Computed values

Crystal & Symmetry & System & Theory & Remark & Result \\
\hline
EuMg$_3$SiN$_4$ & No. 88 & - & r2SCAN & - & m$_{e}$* (∥ ab) 0.98 m_e; conduction-band effective mass along c 0.43 m_e \\
Al$_{2}$ZnCuY & #107 & - & MACE-MPA-0 (machine-learned potential) & - & lowest optical-branch frequency at the BZ center (negative for an imaginary mode) 105.2 cm⁻¹ \\
Sn$_{2}$Sr$_{3}$O$_{7}$ & #139 & electrons & r²SCAN+SOC & - & maximum PF/τ at 300 K 2.5 ×10¹⁰ W/(m K² s); maximum PF/τ at 600 K 6.9 ×10¹⁰ W/(m K² s); maximum PF/τ at 900 K 12 ×10¹⁰ W/(m K² s) \\
Ge$_{2}$SeS & #26 & - & r²SCAN+rVV10 & - & incompressibility 30 GPa \\
Au$_{6}$K$_{4}$S$_{5}$ & #190 & - & r²SCAN+rVV10 & - & shear modulus of elasticity 9.4 GPa; E-modulus 25.2 GPa; Poisson ratio (ν) 0.34; density 6.42 g/cm3; incompressibility K 27.0 GPa; universal anisotropy index A^U 0.25 \\
Ba2FePtO6 & Fm-3m & +1.6% biaxial strain in the (110) plane & r2SCAN & - & calculated bandgap 0.00 eV \\
GaDyO$_{3}$ & #62 & - & HSE06 & 4f levels left out & calculated minimum direct band gap 5.80 eV \\
ZnMgGe$_{2}$As$_{4}$ & #82 & - & LDA & - & formation energy from the elements -0.17 eV per atom \\
Zn$_{2}$Mg$_{9}$Sr & #141 & - & r2SCAN & - & ε$_{1}$ at 633 nm -25; optical dielectric constant (imaginary part, 633 nm) 21 \\
Ti$_{3}$LiSe$_{6}$ & #164 & - & r²SCAN+rVV10 & - & density of states at the Fermi level 0.44 per eV per atom \\
AcMg6Zn4 & P-6m2 & - & r2SCAN & - & total magnetic moment per atom 0.00 Bohr magnetons per atom \\
HoOCl & #129 & electrons & r²SCAN+SOC & - & maximum PF/τ at 300 K 13 ×10¹⁰ W/(m K² s); maximum PF/τ at 600 K 47 ×10¹⁰ W/(m K² s); maximum PF/τ at 900 K 82 ×10¹⁰ W/(m K² s) \\